DFT results

Formula, Symmetry, Theory, Sommerfeld coefficient [mJ/(mol K²)]
Ca2IrNi3P4, P-4m2, PBEsol+DMFT, 16.53